GaBr₃ (gallium tribromide) (P2₁/c, no. 14) by r2SCAN+rVV10 => modulus of elasticity in shear 6.5 GPa, Young modulus 16.0 GPa, Poisson's coefficient ν 0.23, crystal density 4.07 g cm⁻³, bulk modulus B 9.7 GPa, universal anisotropy factor AU 1.0; vs measured: GaBr3 (orthorhombic): density = 3.69 g/cm³ (298 K)
ZrTiIr₂ (P4/mmm, no. 123) by r2SCAN => electronic density of states at the Fermi level N(EF) 0.64 per eV per atom
rutile magnesium fluoride, on the r2SCAN structure by PBE0 => theoretical bandgap energy 10.24 eV; vs measured: optical gap = 11.8 eV (single crystal)
FeSnAs (P3̄m1, no. 164) by r2SCAN+rVV10 => crystal density 7.11 g cm⁻³, E_compound − E_competing phases 41 meV atom⁻¹, cohesive energy Ec 3.87 eV atom⁻¹, DOS(EF) 0.43 per eV per atom
W₂Mo₃Si₃(110) surface (Ibam, no. 72) by r2SCAN => work function 4.82 eV
K₂SnSi₆O₁₅ (P1̄, no. 2) by r2SCAN => K 3p electron count per atom (filled states) 6.0, barycentre of the filled part of the K 3p band referenced to the valence band edge Ev -11.09 eV, Sn 5s electron count per atom (filled states) 0.6, barycentre of the filled part of the Sn 5s band referenced to the valence band edge Ev -6.78 eV, Sn 5p electron count per atom (filled states) 0.9, barycentre of the filled part of the Sn 5p band referenced to the valence band edge Ev -4.17 eV
Au₂AgCu₂In (P6̄m2, no. 187) by r2SCAN => theoretical bandgap energy 0.00 eV
Ca₂SiTe₄ (Imma, no. 74), Imma order with 46% unlike pairs by PBEsol => theoretical bandgap energy 0.00 eV